When Mg<sub>3</sub>Ta<sub>6</sub>O<sub>11</sub>(01-11) (P-3m1) is calculated with DFT-r2SCAN (remark: may be polar), the surface energy per unit area is 1.8 J/m2. We ran DFT-r2SCAN on CaSc3 (P-6m2) and found that its density ρ is 2.59 g/cm^3.